hexagonal trisodium antimonide / BEEF-vdW / volume of the conventional unit cell (8 atoms) 239.2 Å³
Ca2AgSi3 [Fmmm, orthorhombic] / r2SCAN / volume of the conventional unit cell 1031 Å³ / number of formula units Z 8
AlBN2 [P-4m2, tetragonal] / PBE / volume of the conventional unit cell (8 atoms) 65.18 Å³
alpha-lithium aluminium oxide [R-3m, rhombohedral] / r2SCAN / volume of the conventional unit cell (hexagonal axes) 95.88 Å³ / number of formula units Z 3
ruthenium monoboride [P-6m2, hexagonal] / LDA / volume of the conventional unit cell (2 atoms) 19.44 Å³
ordered InAs0.5Sb0.5 [Pmc2_1, orthorhombic] / PET-OMat-S (machine-learned potential) / volume of the conventional unit cell (8 atoms) 264.2 Å³
La2Se3 [P21/m] / PBEsol / volume of the conventional unit cell 292.9 Å³ / number of atoms in the cell 10
CuCdF5 [C2/m, monoclinic] / PBEsol / volume of the conventional unit cell (14 atoms) 185.0 Å³